1. TiAs2O7 (space group C2/c): r²SCAN shear modulus 56 GPa, Young's modulus 139 GPa
2. MoRuP2 (space group P6_3/mmc, #194): r²SCAN shear modulus 101 GPa, Young's modulus 264 GPa, Poisson ratio 0.31, density 7.54 g/cm³, hydrostatic bulk modulus 226 GPa, universal anisotropy index 1.1
3. CaSn2 (space group R-3m, #166): r²SCAN shear modulus 29 GPa, Young's modulus 70 GPa
4. Pt3GeO8 (space group C2/m, #12): r²SCAN shear modulus 114 GPa, Young's modulus 295 GPa
5. Li2Al2Si3O10·2H2O (space group Fdd2): r²SCAN shear modulus 24.5 GPa, Young's modulus 61.8 GPa, Poisson ratio 0.26, density 2.19 g/cm³, hydrostatic bulk modulus 42.5 GPa, universal anisotropy index 1.6
6. MnCr2Se3S (space group Cm, #8): r²SCAN shear modulus 37.5 GPa, Young's modulus 94.2 GPa, Poisson ratio 0.26, density 5.12 g/cm³, hydrostatic bulk modulus 63.0 GPa, universal anisotropy index 0.32
7. Ti24Nb25Ge23 (space group Pm): r²SCAN shear modulus 75 GPa, Young's modulus 195 GPa
8. K3Nd(PO4)2 (space group P2_1/m, #11): r2SCAN+rVV10 shear modulus 28 GPa, Young's modulus 74 GPa